Computed values

## ordered Hg0.5Cd0.5S0.75Se0.25 [P3m1]
SevenNet-0 (machine-learned potential) results
unit cell volume (8 atoms): 220.4 Å³

## Ba2NiO5Sr2 [R-3m]
r²SCAN+U results
unit cell volume (hexagonal axes, 30 atoms): 499.2 Å³

## Ca5Cl12Mg [C2/m]
r²SCAN+rVV10 results
unit cell volume: 955.1 Å³
number of formula units Z: 2

## AgAl7 [P2/m]
SG4 results
unit cell volume (Z = 1): 129.8 Å³

## AlGaS2Se [Cm]
PET-OMat-S+D3(BJ) (machine-learned potential) results
unit cell volume: 223.2 Å³
number of atoms in the cell: 10

## Bi3GaSe6 [C2/m]
r²SCAN+rVV10 results
unit cell volume: 1130 Å³
number of formula units Z: 4

## CaF6Pd [R-3]
PBE0 results
unit cell volume (hexagonal axes): 376.6 Å³
number of formula units Z: 3
volume per atom: 15.69 Å³

## LiV2O5 [Pmn21]
r²SCAN+U results
unit cell volume (16 atoms): 188.8 Å³

## LiPd [P-6m2]
PBE results
unit cell volume (Z = 1): 28.17 Å³

## VIr2 [I41/amd]
r2SCAN results
unit cell volume (Z = 8): 331.9 Å³

## Br4PbSr [C2/m]
r²SCAN+rVV10 results
unit cell volume: 430.2 Å³
number of atoms in the cell: 12

## ordered Hf0.5Zr0.5GeO4 [P422]
PBEsol results
unit cell volume (12 atoms): 122.7 Å³